DFT results

## solid hydrogen peroxide (HO) [P41212], +0.8% biaxial strain in the (110) plane
GLLB-SC results
theoretical energy gap: 8.12 eV

## Co9MnSi2Ta6 [P-3m1]
r2SCAN results
density: 12.66 g/cm³
ΔE vs. competing phases: 60 meV/atom
cohesive energy: 6.01 eV per atom
density of states at the Fermi level: 0.82 per eV per atom

## HfTi2N4 [Cmcm]
r2SCAN results
shortest Ti–N distance: 2.00 Å
shortest Hf–N distance: 2.12 Å

## YMgFe2 [P4/nmm]
r2SCAN results
density: 4.66 g/cm³
ΔE vs. competing phases: 29 meV/atom
cohesive energy: 3.82 eV per atom
density of states at the Fermi level: 0.78 per eV per atom

## CuIn5S4Se4 [P-42m], conduction-band electrons
r²SCAN with spin–orbit coupling results
remark: The undoped crystal's own electrons and holes change the coefficient by 10 μV/K or more up to 10¹⁸ per cm³ at 900 K, and the second set's often at heavier doping and lower temperature too. Those values hang on the gap, and on giving electrons and holes the same relaxation time. r2SCAN usually makes a gap too narrow. HSE06 gives these bands a gap of 1.34 eV
S (600 K, doping 1e+18 cm⁻³): -342 μV K⁻¹
S (600 K, doping 1e+19 cm⁻³): -167 μV K⁻¹
S (600 K, doping 1e+20 cm⁻³): -57 μV K⁻¹

## Pd8Si2Zn [C2/m]
r2SCAN results
average Bader charge of Pd: -0.32 e
average Bader charge of Zn: 0.45 e
average Bader charge of Si: 1.04 e

## L10 FeNi [P4/mmm], biaxially strained by +0.5% in the (110) plane
HSE03 results
remark: without LO-TO splitting
ω_max(Γ): 248 cm-1

## cadmium bromide (CdBr2) [Pnnm]
r²SCAN+rVV10 results
net magnetization: 0.00 Bohr magnetons per atom

## La2AgZn [Fm-3m]
r2SCAN results
shortest La–Ag distance: 3.28 Å
shortest La–Zn distance: 3.28 Å

## Au2InSb [R-3m]
r²SCAN+SOC results
mean density of states in a window of roughly ±0.2 eV centred on EF: 0.433 states/eV per atom
average electron speed at the Fermi level: 10.76 10⁵ m/s

## CuGa2PdTi2 [P-6m2]
r2SCAN results
unscreened Drude plasma energy: 3.70 eV
smallest principal value of unscreened ħω_p: 2.82 eV
position of the lowest plasmon resonance: 15.00 eV
negative of the ratio of the real to the imaginary part of the permittivity at 633 nm: 0.06
solar-weighted absorptance of an optically thick sample: 46 %
T_vis of a 10 nm film: 26 %

## IrNiP [F-43m]
r2SCAN results
DOS at EF: 0.50 per eV per atom

## F5ScSn [C2/c]
r²SCAN shifted to the HSE06 gap results
photon energy at which the direct absorption coefficient reaches 1 μm⁻¹: 4.84 eV
theoretical offset of the absorption onset above the band gap: 0.03 eV
photon energy at which the direct absorption coefficient reaches 10 μm⁻¹: 5.00 eV
direct absorption coefficient at 589 nm: 0.00 per μm
limiting efficiency of a 0.5-micrometre-thick solar cell based on the direct absorption spectrum: 0.0 %

## Am2Cs2O7Ra [I4/mmm]
r2SCAN results
net magnetization: 0.00 Bohr magnetons per atom

## Ba2FeCmO6 [Fm-3m]
HSE06 results
theoretical band gap in one spin channel: 3.53 eV

## CsRbIr2Ta2O12 [Imm2], temperature: 300
r2SCAN results
remark: without scattering by spins
highest principal lattice thermal conductivity (LTC) at 300 K from an r2SCAN phonon BTE calculation: 2.65 W/(m K)
r2SCAN-BTE orientationally averaged lattice thermal conductivity at 300 K in the isotopically pure limit: 2.39 W/(m K)
a-axis lattice thermal conductivity at 300 K (r2SCAN, phonon BTE): 2.28 W/(m K)
lattice thermal conductivity along the b axis at 300 K (BTE, r2SCAN): 2.65 W/(m K)
lattice contribution to the c-axis thermal conductivity at 300 K from Boltzmann transport theory at the r2SCAN level: 2.23 W/(m K)

## strontium molybdate(IV) (SrMoO3) [C2/m]
r2SCAN results
volume per atom: 12.5 Å3/atom

## Mg2MnO2(BO3) [Pbam]
HSE06 results
theoretical minimum vertical gap between the valence and conduction bands: 2.92 eV

## K2MnTe4Zn2 [C2/m]
r²SCAN+rVV10 results
conduction-band effective mass: 0.41 mₑ

## Al2As6Sr5 [Pbam], (010) facet, top layer Sr, then Sr and As, from the bulk band edges
HSE06 results
surface electron affinity χ: 1.13 eV

## BaMn2O6Sr [P63/mmc]
r²SCAN+U results
conduction-band effective mass: 2.10 mₑ

## BaO6TeTi [P-31c]
r2SCAN results
bulk modulus: 97 GPa

## tetragonal strontium hafnate [I4/mcm], +1.5% [110] uniaxial strain
PET-MAD-S 1.6 (machine-learned potential) results
elastic strain energy: 2.541 meV/atom
σ (uniaxial, tension positive): 3.949 GPa

## GaHf5Sn3 [P63/mcm]
r2SCAN results
absorption cross section per unit volume of a small sphere in water from 400 to 700 nm: 13 μm²/μm³
absorption cross section per unit volume of a small sphere in water from 700 to 1350 nm: 5.6 μm²/μm³